DFT (r2SCAN) predicts that tetragonal SnAu<sub>2</sub>Sr<sub>3</sub> [P4/mmm] has a unit cell volume (6 atoms) of 175.8 Å³. r2SCAN+rVV10 gives monoclinic Al<sub>2</sub>C<sub>3</sub>N<sub>6</sub> [C2/m] a unit cell volume (Z = 2) of 230.3 Å³. DFT (r2SCAN) gives rhombohedral HfSc<sub>2</sub>N<sub>2</sub> [R-3m] a volume of the conventional unit cell (hexagonal axes, 15 atoms) of 212.1 Å³. DFT (r2SCAN) gives orthorhombic ordered NbAl<sub>0.5</sub>Ga<sub>0.5</sub> [F222] a volume of the conventional unit cell of 533.0 Å³ and a number of atoms in the cell of 32. GFN1-xTB (tight binding) gives monoclinic In<sub>6</sub>P<sub>3</sub>SbAs<sub>2</sub> [Cm] a conventional cell volume of 673.0 Å³ and a number of atoms in the cell of 24. r2SCAN+U predicts that orthorhombic VAgF<sub>7</sub> [Imma] has a unit cell volume (Z = 4) of 562.3 Å³. PBE+U gives monoclinic Pd<sub>4</sub>GdAs<sub>6</sub> [C2/c] a conventional cell volume of 879.6 Å³, a number of atoms in the cell of 44 and a volume per atom of 19.99 Å³. DFT (r2SCAN) predicts that NaO [P63/mmc] has a unit cell volume of 97.58 Å³ and a number of atoms in the cell of 8. DFT (r2SCAN) gives MgCd2C3N6 [C2/m] a unit cell volume (24 atoms) of 298.4 Å³. DFT (r2SCAN) predicts that cubic TiN [Pm-3m] has a volume of the conventional unit cell (Z = 3) of 69.84 Å³. PET-OMat-S (machine-learned potential) gives tetragonal GaAg<sub>2</sub>Mn [P4/mmm] a unit cell volume of 66.11 Å³ and a number of atoms in the cell of 4. DFT (r2SCAN) predicts that PtCu24Al7 [Imm2] has a unit cell volume (Z = 2) of 775.0 Å³. hybrid DFT (HSE06) gives wurtzite CdS [P63mc] a volume of the conventional unit cell of 102.0 Å³, a number of formula units Z of 2 and a volume per atom of 25.50 Å³. HSE06+D3(BJ) predicts that trigonal InTe<sub>2</sub> [P-3m1] has a conventional cell volume (3 atoms) of 85.03 Å³. r2SCAN+D3(BJ) predicts that In2Ga2SSe3 [Pm] has a volume of the unit cell of 209.2 Å³ and a number of formula units Z of 1. HSEsol predicts that orthorhombic ZnLi<sub>2</sub>SiSe<sub>4</sub> [Pna2<sub>1</sub>] has a unit cell volume (32 atoms) of 711.7 Å³. rMS-RPBEl predicts that tetragonal CdK<sub>2</sub>GeTe<sub>4</sub> [I-4] has a unit cell volume (Z = 2) of 656.6 Å³. SCAN predicts that TaPd7 [C2/m] has a unit cell volume of 238.5 Å³ and a number of atoms in the cell of 16. MACE-MPA-0+D3(BJ) (machine-learned potential) predicts that Al3GaO6 [R3] has a conventional cell volume (hexagonal axes) of 266.1 Å³, a number of formula units Z of 3 and a volume per atom of 8.869 Å³. DFT (r2SCAN) gives rutile PbO<sub>2</sub> a unit cell volume of 85.10 Å³, a number of atoms in the cell of 6 and a volume per atom of 14.18 Å³. DFT (PBEsol) predicts that NaCl-type SnTe has a unit cell volume (8 atoms) of 248.9 Å³. PET-OMat-S (machine-learned potential) gives rhombohedral LuNaS<sub>2</sub> [R-3m] a unit-cell volume (hexagonal axes, Z = 3) of 263.4 Å³ and a volume per atom of 21.95 Å³. DFT (r2SCAN) gives orthorhombic Lu<sub>3</sub>S<sub>4</sub> [Cmmm] a unit cell volume of 309.3 Å³ and a number of atoms in the cell of 14. PET-OMat-S+D3(BJ) (machine-learned potential) gives LaYO3 [P-6m2] a volume of the unit cell of 102.7 Å³ and a number of formula units Z of 1. PET-MAD-S 1.6 (machine-learned potential) predicts that orthorhombic LaGaAsBi [C222<sub>1</sub>] has a conventional cell volume (16 atoms) of 426.7 Å³ and a volume per atom of 26.67 Å³. DFT (r2SCAN) gives hexagonal CdPdSm [P-62m] a unit cell volume (Z = 3) of 200.8 Å³ and a volume per atom of 22.31 Å³. DFT (PBE) predicts that trigonal AlGaNP [P3m1] has a volume of the conventional unit cell (Z = 1) of 62.12 Å³. r2SCAN+rVV10 gives triclinic C<sub>10</sub>H<sub>5</sub>Cl<sub>2</sub>NO<sub>2</sub> [P-1] a unit cell volume (Z = 2) of 441.2 Å³. DFT (r2SCAN) predicts that orthorhombic BaNaSb [Pnma] has a volume of the conventional unit cell (12 atoms) of 422.5 Å³. DFT (r2SCAN) gives tetragonal RhLaPO [P4/nmm] a unit cell volume (Z = 2) of 139.7 Å³ and a volume per atom of 17.46 Å³. SevenNet-l3i5 (machine-learned potential) gives tetragonal Ga<sub>2</sub>SbP [I-42d] a unit cell volume of 398.1 Å³ and a number of formula units Z of 4. r2SCAN+U predicts that triclinic MnHgO<sub>3</sub> [P-1] has a unit cell volume (10 atoms) of 119.8 Å³.